Calculated properties

orthorhombic MgNi14Cu (space group Amm2, #38) by r²SCAN => cell volume (Z = 2) 347.8 Å³